1. ScCu2(110) slab (I4/mmm, tetragonal), top layer ScCu2, then ScCu2: r2SCAN outward displacement of the outermost Cu atoms relative to the slab centre -0.15 Å, outward displacement of the outermost Sc atoms relative to the slab centre 0.14 Å
2. Zr5Ge3N (P6_3/mcm, hexagonal): r2SCAN elastic tensor component C11 304 GPa, elastic tensor component C12 94.7 GPa, elastic tensor component C13 73.4 GPa, elastic tensor component C33 275 GPa, elastic tensor component C44 89.3 GPa
3. Cu5As (P-62m): r2SCAN free-carrier plasma energy without interband screening 6.07 eV, minimum Drude plasma frequency over polarization directions 5.64 eV, lowest plasmon frequency 16.36 eV, Q_LSP (−ε′/ε″) at 633 nm 0.40, solar absorptance of an opaque sample 35 %, T_vis of a 10 nm film 21 %
4. YNi4Ge2 (P4_2/mnm, tetragonal): r2SCAN average QTAIM charge of Y 1.70 e, average QTAIM charge of Ni -0.22 e, average QTAIM charge of Ge -0.42 e
5. BeLi2F4 (I-42m, tetragonal): HSE06+BSE electron–hole binding energy of the lowest direct excitonic state 2.029 eV, lowest bright exciton energy 8.369 eV, index of refraction at 589 nm (excitons included) 1.419; vs experimental value: BeLi2F4 (rhombohedral, R-3): refractive index 1.3
6. Sr6Ga5N(0001) slab (R-3c, rhombohedral), top layer 3 Sr, then Ga: r2SCAN E_vac − EF 2.92 eV
7. Ca3Ga2P4 (C2/c, monoclinic), Cr_Ga defect, at the allowed chemical potentials that minimize its formation energy: r²SCAN with HSE06 band edges formation energy with the Fermi level at midgap 0.47 eV
8. TiIr5 (Cmmm, orthorhombic): r2SCAN cell volume per atom 14.3 Å^3/atom